Simulation summary

- Mg₂Al₁₇ (space group R3̄m): r²SCAN reflectivity at 450 nm 88 %, reflectivity at 550 nm 87 %, reflectivity at 633 nm 87 %, reflectivity at 650 nm 87 %
- Mg₈IrCu₂ (space group C2/m): r²SCAN reflectivity at 450 nm 67 %, reflectivity at 550 nm 69 %, reflectivity at 633 nm 66 %, reflectivity at 650 nm 67 %
- CaPt2Ga5 (space group Immm): r²SCAN reflectivity at 450 nm 58 %, reflectivity at 550 nm 63 %, reflectivity at 633 nm 63 %, reflectivity at 650 nm 62 %
- Sc₄SbTe₃ (space group Cmmm): r2SCAN+rVV10 reflectivity at 450 nm 30 %, reflectivity at 550 nm 26 %, reflectivity at 633 nm 26 %, reflectivity at 650 nm 26 %
- Y5GeP4 (space group I4/m): r²SCAN reflectivity at 450 nm 30 %, reflectivity at 550 nm 31 %, reflectivity at 633 nm 33 %, reflectivity at 650 nm 34 %
- Cu₂PdGe (space group I4̄m2): r²SCAN reflectivity at 450 nm 53 %, reflectivity at 550 nm 55 %, reflectivity at 633 nm 59 %, reflectivity at 650 nm 60 %
- Sc₂BiO (space group P4/nmm): r²SCAN reflectivity at 450 nm 41 %, reflectivity at 550 nm 38 %, reflectivity at 633 nm 36 %, reflectivity at 650 nm 36 %
- Y4GeSbTe2 (space group P2/m): r2SCAN+rVV10 reflectivity at 450 nm 32 %, reflectivity at 550 nm 36 %, reflectivity at 633 nm 37 %, reflectivity at 650 nm 37 %
- ScHfN₂ (space group R3̄m): r²SCAN reflectivity at 450 nm 3 %, reflectivity at 550 nm 81 %, reflectivity at 633 nm 90 %, reflectivity at 650 nm 91 %
- ScAu4Zn2Al (space group R-3m): r²SCAN reflectivity at 450 nm 63 %, reflectivity at 550 nm 66 %, reflectivity at 633 nm 68 %, reflectivity at 650 nm 69 %
- MgAu₂ZnAl (space group P3m1): r²SCAN reflectivity at 450 nm 58 %, reflectivity at 550 nm 54 %, reflectivity at 633 nm 50 %, reflectivity at 650 nm 49 %
- ErPtAs (space group P6₃/mmc): r²SCAN reflectivity at 450 nm 41 %, reflectivity at 550 nm 42 %, reflectivity at 633 nm 46 %, reflectivity at 650 nm 48 %